DFT results

formula; space group; case; theory; lowest Γ-point phonon frequency excluding acoustic modes (imaginary reported as negative) [cm⁻¹]
trigonal SiC; P3m1; uniaxially strained by +3% along [112̄0], zero transverse strain; r²SCAN; 169.9